Computed values

Within r2SCAN+rVV10 with HSE06 band edges, V_C in CdC4N2H4Cl2 (C2/m) (assuming phase equilibrium with the bulk decomposition products) is found to have an energy of defect formation with the Fermi level at the gap centre of 2.40 eV.
Within r2SCAN+rVV10 with HSE06 band edges, Se_Br in C12H18Br4 (Cc) (Wyckoff 4a, (x, y, z) = (0.29, 0.46, 0.64), μi fixed by the compound's decomposition products) is found to have an energy of defect formation with the Fermi level at the gap centre of 1.47 eV.
S on Hg's site in AgHg2BS4 (Pmn21) (in the growth that favours it most) was studied in r2SCAN with HSE06 band edges (remark: further charges may be stable), where its energy of defect formation with the Fermi level at the gap centre equals 1.43 eV.
Within r2SCAN with HSE06 band edges, O_Cl in DyMoO4Cl (C2/m) (growth conditions most conducive to defect formation) is found to have an energy of defect formation with the Fermi level at the gap centre of 2.11 eV.
Within r2SCAN with HSE06 band edges, interstitial S in KNaS (Pnma) (in the growth that favours it most) (remark: further charges may be stable) is found to have an energy of defect formation with the Fermi level at the gap centre of 0.93 eV.
Within r2SCAN with HSE06 band edges, V_H in K3Ge(OH)S3·H2O (P-1) (Wyckoff 2i, x = 0.36, y = 0.08, z = 0.38, at equilibrium with the decomposition phases) is found to have an energy of defect formation with the Fermi level at the gap centre of 0.79 eV.
Within r2SCAN with HSE06 band edges, Si_N in Mg4P6N12S (I-43m) (growth conditions most conducive to defect formation) is found to have an energy of defect formation with the Fermi level at the gap centre of 6.03 eV.
Within r2SCAN with HSE06 band edges, Dy_Zn in Zn2WO4 (C2/c) (growth conditions most conducive to defect formation) (remark: further charges may be stable) is found to have an energy of defect formation with the Fermi level at the gap centre of 2.95 eV.
A Sm atom occupying an Al lattice site in wurtzite aluminum antimonide (P6_3mc, No. 186) (defect formation energy minimized over growth conditions) was studied in r2SCAN+rVV10 with HSE06 band edges, where its energy of defect formation with the Fermi level at the gap centre equals 2.38 eV.
Within r2SCAN with HSE06 band edges, C_O in magnesium sulfate (Cmcm) (Wyckoff position 8f (0, 0.25, 0.06), at the chemical potential limit most favorable to the defect) is found to have an energy of defect formation with the Fermi level at the gap centre of 6.02 eV.
Within r2SCAN with HSE06 band edges, H_i in Sr2MgTeO6 (C2/m) (growth conditions most conducive to defect formation) (remark: further charges may be stable) is found to have an energy of defect formation with the Fermi level at the gap centre of 0.98 eV.
Within r2SCAN with HSE06 band edges, Co_Zn in ZnPtF6 (R-3) (growth conditions most conducive to defect formation) (remark: further charges may be stable) is found to have an energy of defect formation with the Fermi level at the gap centre of -0.10 eV.
Within r2SCAN with HSE06 band edges, C on P's site in Mg3Si6P8 (P4332) (site 8c at 0.35 0.35 0.35, in the growth that favours it most) is found to have an energy of defect formation with the Fermi level at the gap centre of 2.31 eV.
Within r2SCAN+rVV10 with HSE06 band edges, Tl_i in Tl2SiS3 (P-1) (growth conditions most conducive to defect formation) is found to have an energy of defect formation with the Fermi level at the gap centre of 0.89 eV.
Sc_i in Sc2Se2S (C2/m) (growth conditions most conducive to defect formation) was studied in r2SCAN with HSE06 band edges (remark: further charges may be stable), where its energy of defect formation with the Fermi level at the gap centre equals -0.95 eV.
V_Cu in Cu2Al2Te3Se (C2) (growth conditions most conducive to defect formation) was studied in r2SCAN+rVV10 with HSE06 band edges, where its energy of defect formation with the Fermi level at the gap centre equals -0.27 eV.